First-principles data

* AsTeSe2 (P1): vdW-DF-cx magnetic moment 0.00 μB/formula unit
* Co3RuNi4Si4 (Cm): r²SCAN+rVV10 (remark: another spin order may be lower) magnetic moment 4.13 μB/formula unit
* Ho2ScInO6 (C2/m): optB86b-vdW (remark: 4f moments left out) magnetic moment 0.00 μB/formula unit
* KLaSn (P4/nmm): r2SCAN meta-GGA magnetic moment 0.00 μB/formula unit
* Nb2W2Co3 (P6/mmm): r2SCAN meta-GGA magnetic moment 0.00 μB/formula unit
* pyrophanite (MnTiO3) (R-3): r2SCAN meta-GGA magnetic moment 0.00 μB/formula unit
* SrMg5Sb4 (P-3m1): r2SCAN meta-GGA magnetic moment 0.00 μB/formula unit
* Mn2NiIn3 (P4/mmm): DFT (PBEsol) (remark: another spin order may be lower) magnetic moment 5.96 μB/formula unit
* LiTl3U2Se6 (C2/m): r²SCAN+rVV10 magnetic moment 4.00 μB/formula unit
* Tl3CrSe3 (P2_1/m): r²SCAN+rVV10 magnetic moment 0.00 μB/formula unit
* La2Ru2I (R-3m): r²SCAN+rVV10 (remark: the magnetic order is undecided) magnetic moment 1.29 μB/formula unit
* Tl4ScIn3S8 (Cc): r²SCAN+rVV10 magnetic moment 0.00 μB/formula unit